Computed values

* Nb15Co in Cmmm: DFT (PBEsol) cell volume V (Z = 2) 544.7 Å³
* Y3GaAl2N6 in P3m1, #156: M06-SX unit-cell volume 171.8 Å³, number of atoms in the cell 12, volume per atom 14.32 Å³
* Na3Ag2F5 in I4/mmm, #139: DFT (PBE) cell volume 287.5 Å³, number of formula units Z 2
* Ca4MgTe2S3 in R-3m, #166: r2SCAN+rVV10 cell volume (hexagonal axes, 30 atoms) 753.9 Å³
* CaLa2Ru in P4/mmm, #123: PET-OMat-S (machine-learned potential) cell volume 129.5 Å³, number of formula units Z 1, volume per atom 32.38 Å³
* VIrGe in F-43m, #216: r2SCAN meta-GGA cell volume (12 atoms) 194.8 Å³
* ordered GaTe0.25Se0.5S0.25 in P3m1, #156: r2SCAN+rVV10 cell volume 201.4 Å³, number of atoms in the cell 8, volume per atom 25.18 Å³
* Li2SiSe2S in Cmc21, #36: HSE06 hybrid DFT unit cell volume 520.8 Å³, number of atoms in the cell 24
* Ta4Ru in C2/m, #12: MACE-MPA-0 (machine-learned potential) volume of the unit cell 171.4 Å³, number of atoms in the cell 10
* InAl3N3P in Pm, #6: r2SCAN meta-GGA cell volume V 109.7 Å³, number of formula units Z 1, volume per atom 13.71 Å³
* SrAlBS4 in P4/nbm, #125: DFT (PBE) unit-cell volume 302.5 Å³, number of formula units Z 2
* HfPdIn in Cmcm, #63: r2SCAN+D3(BJ)-ATM unit cell volume 225.8 Å³, number of formula units Z 4
* GeSiC in Imm2, #44: rMS-RPBEl conventional cell volume (12 atoms) 172.8 Å³, volume per atom 14.40 Å³
* Mn3Pb2 in Ibam: r2SCAN meta-GGA conventional cell volume (20 atoms) 430.0 Å³
* CsKNa2S2 in P4mm: r2SCAN meta-GGA unit-cell volume 169.6 Å³, number of formula units Z 1, volume per atom 28.27 Å³
* FeCrS3 in R3c, #161: r2SCAN meta-GGA unit-cell volume (hexagonal axes, 30 atoms) 509.7 Å³, volume per atom 16.99 Å³
* ordered W0.5Mo0.5SSe in Cm, #8: PBE+D3(BJ) unit cell volume 223.7 Å³, number of atoms in the cell 12
* carborundum in P3m1, #156: MEAM (force field) cell volume V (10 atoms) 103.5 Å³
* Na2Pt2In in C2/c, #15: r2SCAN meta-GGA unit cell volume (Z = 4) 443.0 Å³
* CaZn2Al2 in P4/nmm, #129: r2SCAN+D3(BJ) unit-cell volume (10 atoms) 188.1 Å³
* Al3Ga2As5 in R3m, #160: GFN1-xTB (tight binding) unit cell volume (hexagonal axes) 677.9 Å³, number of formula units Z 3
* Ba3Hf2O7 in I4/mmm: r2SCAN+U unit cell volume 379.9 Å³, number of atoms in the cell 24
* RbHf2Zr4As3Te6 in C2/m, #12: r2SCAN meta-GGA unit cell volume 1001 Å³, number of atoms in the cell 32
* Mo2MnCo2Ga in R-3m, #166: r2SCAN meta-GGA cell volume V (hexagonal axes) 705.8 Å³, number of atoms in the cell 54
* SrMgPdGe2 in I-4m2, #119: r2SCAN meta-GGA unit cell volume 208.0 Å³, number of atoms in the cell 10
* CdHg3Se4 in R3m, #160: DFT (PBEsol) unit cell volume (hexagonal axes) 691.8 Å³, number of formula units Z 3
* ordered MnAl0.75Ga0.25Ge in I4mm, #107: AM05 conventional cell volume 345.6 Å³, number of atoms in the cell 24
* Na3Mn2BiO6 in C2/m, #12: r2SCAN meta-GGA conventional cell volume 292.7 Å³, number of formula units Z 2
* Zn8S7Se in P3m1: MACE-MPA-0 (machine-learned potential) volume of the unit cell (16 atoms) 330.3 Å³
* In2GaSb3 in I-4m2, #119: DFT-LDA unit cell volume (12 atoms) 377.2 Å³, volume per atom 31.43 Å³
* Ge3Hf3N8 in Pm, #6: PET-OMat-S (machine-learned potential) conventional cell volume (Z = 1) 207.3 Å³
* CaLaNi in Cmcm: vdW-DF-cx unit-cell volume (Z = 4) 331.0 Å³, volume per atom 27.59 Å³